Simulation summary

When RuNi5Cu2 (space group Immm) is calculated with SevenNet-l3i5 (machine-learned potential), the cell volume V (16 atoms) is 183.5 Å³.
We ran r²SCAN on V5WRh2 (space group Amm2) and found that its cell volume V (Z = 2) is 218.1 Å³.
When B4PAs2Sb (space group R3m) is calculated with HSE, the cell volume V (hexagonal axes) is 338.8 Å³, the number of atoms in the cell is 24 and the volume per atom is 14.11 Å³.
When rubidium auride (space group Fm-3m) is calculated with r²SCAN, the cell volume V is 337.4 Å³, the number of formula units Z is 4 and the volume per atom is 42.18 Å³.
We ran r²SCAN on MgAuZn2 (space group P4/mmm) and found that its cell volume V (Z = 1) is 63.66 Å³.
We ran GGA-PBE on In2ClI (space group P4/mmm) and found that its cell volume V is 158.1 Å³ and its number of formula units Z is 1.
When TiMoGa (space group I4/mmm) is calculated with r²SCAN, the cell volume V (Z = 4) is 192.8 Å³ and the volume per atom is 16.07 Å³.
When HfZrN2 (space group Pmmn) is calculated with PET-OMat-S (machine-learned potential), the cell volume V is 95.24 Å³ and the number of formula units Z is 2.
We ran rVV10 on C54H58Sn2 (space group P-1) and found that its cell volume V (Z = 1) is 1053 Å³.
When PdAl2Se4 (space group P-42m) is calculated with mBEEF, the cell volume V is 172.3 Å³ and the number of atoms in the cell is 7.
When MnFeTi2O6 (space group R3) is calculated with r²SCAN, the cell volume V (hexagonal axes, Z = 3) is 313.8 Å³.
We ran PET-OMAD-S (machine-learned potential) on ScNbS3 (space group R-3) and found that its cell volume V (hexagonal axes) is 574.5 Å³ and its number of formula units Z is 6.
We ran GGA-PBEsol on ZrNbAlC (space group P-6m2) and found that its cell volume V is 123.9 Å³ and its number of formula units Z is 2.
We ran r²SCAN on Nb3Zn2N (space group P4132) and found that its cell volume V is 339.6 Å³ and its number of formula units Z is 4.
We ran SevenNet-l3i5 (machine-learned potential) on ordered Si0.5Ge0.5 (space group Pmma) and found that its cell volume V (4 atoms) is 87.64 Å³ and its volume per atom is 21.91 Å³.
We ran HSE06+D3 on distorted inverse spinel lithium copper vanadate and found that its cell volume V is 275.2 Å³ and its number of formula units Z is 4.